First-principles data

Q: What does PET-OMat-S (machine-learned potential) give for Ba2Pt2Pd2Sb3 (I-4m2)?
A: The cell volume V is 471.0 Å³, the number of formula units Z is 2 and the volume per atom is 26.17 Å³.

Task: estimate the rev-vdW-DF2 result for Si3I4Cl4 (C2).
Answer: cell volume V 792.4 Å³ and number of formula units Z 2

Q: What does r²SCAN give for CaFe2O4 (R3m)?
A: The cell volume V (hexagonal axes, Z = 6) is 504.4 Å³.

Task: estimate the r²SCAN result for RuTc5Sb (P21/m, #11).
Answer: cell volume V (70 atoms) 1147 Å³ and volume per atom 16.39 Å³

Task: estimate the r²SCAN result for CuIn2Si2N5 (Pbcn).
Answer: cell volume V 495.6 Å³, number of atoms in the cell 40 and volume per atom 12.39 Å³

Q: What does r2SCANh give for Tm2S3 (P63/mcm, #193)?
A: The cell volume V is 269.2 Å³ and the number of formula units Z is 2.

Q: What does rev-vdW-DF2 give for InAl2RhMg2 (C2/m, #12)?
A: The cell volume V is 219.0 Å³ and the number of formula units Z is 2.

Task: estimate the PBEsol result for ZrGe (Cmcm, #63).
Answer: cell volume V (8 atoms) 166.2 Å³ and volume per atom 20.77 Å³

Task: estimate the r2SCAN+rVV10 result for K3TiS3 (C2/m).
Answer: cell volume V (Z = 4) 789.9 Å³ and volume per atom 28.21 Å³

Q: What does PBEsol give for Ca2Zn2SiGe (P-6m2)?
A: The cell volume V is 123.9 Å³ and the number of formula units Z is 1.

Task: estimate the r²SCAN result for Mn2Hf (P63/mmc, #194) (remark: doubtful).
Answer: cell volume V (12 atoms) 170.8 Å³

Task: estimate the rev-vdW-DF2 result for HfPtS2Se2 (P3m1).
Answer: cell volume V 130.7 Å³ and number of atoms in the cell 6

Task: estimate the r²SCAN result for Ti6ReMoNi4 (I4/mmm).
Answer: cell volume V 337.6 Å³ and number of formula units Z 2

Task: estimate the r²SCAN result for Sn5Se5S (Cm, #8).
Answer: cell volume V (22 atoms) 599.4 Å³

Q: What does PBEsol give for RuTaSi (Cmcm, #63)?
A: The cell volume V is 174.9 Å³ and the number of atoms in the cell is 12.

Task: estimate the PET-MAD-S 1.6 (machine-learned potential) result for Ba3Pt2AuAs3 (R32).
Answer: cell volume V (hexagonal axes, Z = 3) 716.4 Å³

Q: What does PBEsol give for ordered MnSn0.5Si0.5 (Cmmm, #65)?
A: The cell volume V (8 atoms) is 105.7 Å³.

Task: estimate the r2SCAN+U result for MoCrCsF6 (C2/c, #15).
Answer: cell volume V 712.4 Å³ and number of formula units Z 4

Task: estimate the r2SCAN0 result for CuBaPTe4 (I-4, #82).
Answer: cell volume V (14 atoms) 516.3 Å³ and volume per atom 36.88 Å³

Task: estimate the r²SCAN result for ZnAu4La (F-43m, #216).
Answer: cell volume V (24 atoms) 492.3 Å³

Q: What does MACE-MPA-0 (machine-learned potential) give for ZnCsI3 (C2/m, #12)?
A: The cell volume V is 981.2 Å³ and the number of formula units Z is 4.

Q: What does EAM (force field) give for Al3NiPtCuZr3 (P-6, #174)?
A: The cell volume V (Z = 1) is 155.2 Å³.

Q: What does PBEsol give for Ga2AlInP3As (Pm, #6)?
A: The cell volume V is 176.4 Å³ and the number of formula units Z is 1.

Task: estimate the r2SCANh result for KMg7Zn15GaN16 (P3m1).
Answer: cell volume V (Z = 1) 453.6 Å³

Task: estimate the PET-MAD-S 1.6 (machine-learned potential) result for ordered LiIn0.5Al0.5 (Fm-3m, #225).
Answer: cell volume V (16 atoms) 276.0 Å³

Task: estimate the vdW-DF3-opt1 result for Sc2Ag2Cu2InSn (P-4m2).
Answer: cell volume V (8 atoms) 139.0 Å³

Q: What does r2SCAN+rVV10 give for orthorhombic LaGaO3 (Pnma)?
A: The cell volume V is 234.2 Å³ and the number of atoms in the cell is 20.

Q: What does PBE give for CoY2Si2 (C2/m, #12)?
A: The cell volume V (Z = 4) is 377.0 Å³.

Q: What does PBEsol give for LiNbO3-type TaLiO3?
A: The cell volume V (hexagonal axes) is 315.1 Å³ and the number of formula units Z is 6.

Q: What does PET-OMAD-S (machine-learned potential) give for B2 CuTi?
A: The cell volume V is 27.98 Å³ and the number of formula units Z is 1.

Q: What does r²SCAN give for Ca3PtGa3Ge2 (P-62m)?
A: The cell volume V is 181.3 Å³ and the number of atoms in the cell is 9.

Q: What does r2SCAN+rVV10 give for CaAgK2Br5 (Cmc21, #36)?
A: The cell volume V is 1098 Å³ and the number of formula units Z is 4.